Task: estimate the DFT (LDA) result for K2AsOF5 [I4mm].
Answer: cell volume (Z = 2) 253.3 Å³ and volume per atom 14.07 Å³

Task: estimate the DFT-r2SCAN result for NiLa3O [Pm-3m].
Answer: volume of the unit cell (Z = 1) 121.6 Å³

Q: What does r²SCANh give for AgPN2 [I-42d]?
A: The cell volume V is 175.5 Å³ and the number of atoms in the cell is 16.

Q: What does PET-MAD-S 1.6 (machine-learned potential) give for cubic ScB12?
A: The unit-cell volume (52 atoms) is 405.0 Å³.